Within r²SCAN with HSE06 band edges, Zr_La in monoclinic AlLa₂O₆Sc (#14) is found to have a (+/0) defect level above the top of the valence band of 4.98 eV, a donor ionization energy (+/0) of 0.93 eV, an acceptor ionization energy (0/−) of 5.11 eV, a (0/−) defect level below the bottom of the conduction band of 0.80 eV, a (−/2−) defect level above the top of the valence band of 5.64 eV and a (−/2−) defect level below the bottom of the conduction band of 0.27 eV.
Within r²SCAN+U, cubic Al₄Cu₃O₁₂Sm (#204) is found to have a formation energy of -2.4 eV/atom.
Within vdW-DF2, ZnCoS2 (P-4m2) (on the lattice of ZnCoSe2) is found to have a maximum spin magnetic moment on a single atom of 2.092 Bohr magnetons.
The (312) face of CuAl2-type iron digermanide was studied in PBEsol, where its surface formation energy equals 1.5 J m⁻².